Compound	Space group	Case	Method	Remark	Result
Rb2AuBi	Cmcm	-	HSE06	-	lowest zone-centre optic mode frequency (negative when imaginary) 26.66 cm^-1
chalcopyrite BeSiAs2	-	Si vacancy (V_Si)	HSE06	further charges may be stable	triple acceptor level (-2/-3) above E_v 1.65 eV; triple acceptor level (-2/-3) below E_c 0.01 eV